[DFT-r2SCAN] VRhZn(101) in P4/nmm, terminated by VZn over 2 Rh: work function Φ = 4.1 eV
[r2SCAN+rVV10] PdAu2Bi4 in R-3m: imaginary part of the interband dielectric function at 0.5 eV = 102, imaginary part of the interband dielectric function at 0.75 eV = 53, imaginary part of the interband dielectric function at 1 eV = 42, imaginary part of the interband dielectric function at 1.25 eV = 31, imaginary part of the interband dielectric function at 1.5 eV = 24, imaginary part of the interband dielectric function at 2 eV = 20
[r2SCAN shifted to the HSE06 gap] Hf3N4 in R-3m: n⊥c (λ = 589 nm) = 3.07, real part of the refractive index for E ∥ c at 589 nm = 2.86
[DFT-r2SCAN] SrCu2Sn2(100) in C2/m: work function Φ = 1.9 eV
[r2SCAN+rVV10 and r2SCAN] Ca2MgSbAs in Cmc21: centre of the most intense infrared absorption band = 185 cm⁻¹, IIR of the strongest band = 381 km/mol, total IR intensity = 1659 km/mol, maximum polar-mode LO frequency ωLO = 303 cm⁻¹
[DFT-r2SCAN] Ni2In3 in P-3m1, ε_[11-20] = -1.5%, uniaxial: mean lateral strain ε_lat = 0.463 %
[DFT-HSE06] CdMn2TiO6 in R3: frequency of the lowest Γ-point optical mode (negative values denote imaginary frequencies) = 125.1 cm⁻¹
[DFT-r2SCAN] Zn2Al in P-3m1: imaginary part of the interband dielectric function at 0.5 eV = 90, imaginary part of the interband dielectric function at 0.75 eV = 173, imaginary part of the interband dielectric function at 1 eV = 76, imaginary part of the interband dielectric function at 1.25 eV = 41, imaginary part of the interband dielectric function at 1.5 eV = 27, imaginary part of the interband dielectric function at 2 eV = 22